First-principles data

Crystal, Symmetry, Method, Result
LaCoGe3, I4mm, r²SCAN+rVV10, unit cell volume (Z = 2) 183.6 Å³
RuCo3GeSi3, R3, PBEsol, unit cell volume (hexagonal axes) 277.3 Å³; number of formula units Z 3
C12H12N6O2, P21/c, r²SCAN+rVV10, unit cell volume 581.8 Å³; number of atoms in the cell 64
Gd₈Lu₇VO₂₄, "P-1, No. 2", r2SCAN, unit cell volume 538.4 Å³; number of formula units Z 1
KScBr₄, "Cmmm, No. 65", LDA, unit cell volume 386.2 Å³; number of formula units Z 2
Si₈Ge₆SnC, "Cm, No. 8", PET-OMAD-S (machine-learned potential), unit cell volume 647.0 Å³; number of atoms in the cell 32
Ca₆SeTe₂S₃, "C2, No. 5", PBEsol, unit cell volume (Z = 2) 617.9 Å³
BaAl2ZrO6, Imm2, SevenNet-0 (machine-learned potential), unit cell volume (20 atoms) 224.7 Å³
Sn₆SiC₅, "Cm, No. 8", r2SCAN, unit cell volume 447.3 Å³; number of formula units Z 2; volume per atom 18.64 Å³
PbF₃, "Fm-3m, No. 225", r2SCAN, unit cell volume 728.4 Å³; number of formula units Z 8
ScW₂N₅, "P-3, No. 147", r2SCAN, unit cell volume (48 atoms) 699.8 Å³; volume per atom 14.58 Å³
CsRbSn₂O₃, "R-3m, No. 166", PET-OMAD-S (machine-learned potential), unit cell volume (hexagonal axes) 511.3 Å³; number of formula units Z 3
Cr₃Zn₂N, "P4₁32, No. 213", r2SCAN, unit cell volume 289.0 Å³; number of formula units Z 4
SnPb₅S₃Te₂Se, "Cm, No. 8", PET-OMat-S (machine-learned potential), unit cell volume 723.9 Å³; number of atoms in the cell 24
Ba₂SnSbO₆, "Fm-3m, No. 225", r2SCAN, unit cell volume 588.0 Å³; number of formula units Z 4; volume per atom 14.70 Å³
Ag2ZnGeSe4, I-4, r2SCAN, unit cell volume (Z = 2) 397.1 Å³